Computed values

According to LAK, orthorhombic Ag3Mg [Pmmm] has a density of electronic states g(E) within roughly 0.2 eV on either side of the Fermi level of 0.277 states/eV per atom and a Fermi velocity averaged over the Fermi surface of 11.55 10⁵ m/s.
According to PBEsol, Ca3PN3 [P4/mmm] has a density of electronic states g(E) within roughly 0.2 eV on either side of the Fermi level of 0.411 states/eV per atom, a Hill-averaged shear modulus G_H of 58.38 GPa, a VRH-averaged elastic modulus E of 141.8 GPa, a C11 of 136.1 GPa, a C12 of 52.44 GPa and a C13 of 47.08 GPa.